Crystal & Space group & Method & Result \\
\hline
AgIn2Ga5 & P21/m & r2SCAN & cell volume V 326.2 Å³; number of formula units Z 2 \\
cubic K2SnCl6 & Fm-3m & PBEsol & cell volume V 976.0 Å³; number of formula units Z 4; volume per atom 27.11 Å³ \\
MgPbTi$_2$O$_6$ & I4mm & PBE & cell volume V (20 atoms) 274.8 Å³ \\
Cs$_2$YbBr$_4$ & I4/mmm & PBEsol & cell volume V 548.7 Å³; number of atoms in the cell 14 \\
MgCAg3 & Pm-3m & CHGNet 0.3.0 (machine-learned potential) & cell volume V 81.66 Å³; number of formula units Z 1; volume per atom 16.33 Å³ \\
LaTaO$_3$(TeO$_3$) & P2$_1$/m & PBE & cell volume V (Z = 2) 332.3 Å³; volume per atom 18.46 Å³ \\
Mo$_5$Ni$_4$ & I4/mmm & PBEsol & cell volume V 235.9 Å³; number of formula units Z 2 \\
GaBNP & Pmn21 & PBEsol & cell volume V (8 atoms) 92.84 Å³ \\
FeO3 & I222 & r²SCAN+U & cell volume V (16 atoms) 213.0 Å³ \\
GeSi$_3$ & P$\bar{4}$m2 & r2SCAN & cell volume V 82.76 Å³; number of formula units Z 1 \\
Al$_2$Si & Cmcm & r2SCAN & cell volume V (Z = 52) 2750 Å³; volume per atom 17.63 Å³ \\
rock-salt ScBi & Fm-3m & PET-OMAD-S (machine-learned potential) & cell volume V (8 atoms) 209.2 Å³ \\
HfW$_2$N$_3$ & P2$_1$/m & PBEsol & cell volume V 125.1 Å³; number of formula units Z 2 \\
Mo$_2$VC$_2$ & R$\bar{3}$m & r²SCAN+D3(BJ) & cell volume V (hexagonal axes) 163.4 Å³; number of atoms in the cell 15; volume per atom 10.89 Å³ \\
TiCo2NiSi2 & Pmc21 & PBEsol & cell volume V (Z = 2) 137.2 Å³; volume per atom 11.43 Å³ \\
Ca$_2$WO$_5$ & P2$_1$/c & r²SCAN+U & cell volume V 411.5 Å³; number of atoms in the cell 32 \\
CdSbS$_3$ & C2/m & PBE+D3(BJ) & cell volume V (Z = 4) 470.5 Å³; volume per atom 23.53 Å³ \\
BaLa$_2$Fe & R3m & r2SCAN & cell volume V (hexagonal axes, Z = 3) 434.4 Å³; volume per atom 36.20 Å³ \\
MgCdSTe & R3m & LDA & cell volume V (hexagonal axes) 667.3 Å³; number of formula units Z 6; volume per atom 27.80 Å³ \\
germanium-III & - & LDA & cell volume V 237.8 Å³; number of atoms in the cell 12; volume per atom 19.81 Å³ \\
InSnI2Br & Cm & PET-MAD-S 1.6 (machine-learned potential) & cell volume V 820.2 Å³; number of atoms in the cell 20 \\
NiSiO$_3$ (nickel metasilicate) & R$\bar{3}$ & r²SCAN+rVV10 & cell volume V (hexagonal axes) 259.2 Å³; number of formula units Z 6; volume per atom 8.642 Å³ \\
In$_2$Al$_3$As$_3$Bi$_2$ & Imm2 & AM05 & cell volume V 571.4 Å³; number of atoms in the cell 20; volume per atom 28.57 Å³ \\
CrRh2 & Cm & HSE06 & cell volume V 152.5 Å³; number of atoms in the cell 12 \\